Formula, Symmetry, Functional, Result
rhombohedral ZnCdSn2O6, R3, r2SCAN meta-GGA, cell volume V (hexagonal axes) 358.1 Å³; number of formula units Z 3; volume per atom 11.94 Å³
trigonal Al4SeS3Cl4, P3m1, HSE06+D3, volume of the conventional unit cell 295.8 Å³; number of formula units Z 1
orthorhombic Ti2PdAuGa4, Amm2, DFT (PBEsol), cell volume V 253.4 Å³; number of formula units Z 2; volume per atom 15.84 Å³
triclinic SrPtSe6, P-1, r2SCAN meta-GGA, cell volume V (Z = 1) 255.6 Å³; volume per atom 31.95 Å³